Simulation summary

Task: estimate the GGA-PBEsol result for lanthanum indium gallium germanide (La6In2GaGe) (F222, No. 22) (remark: doubtful: the cell and its end members may not have kept one structure).
Answer: excess enthalpy over a mechanical mixture of Fmmm La3InGa and Fmmm La3InGe -3.04 meV per atom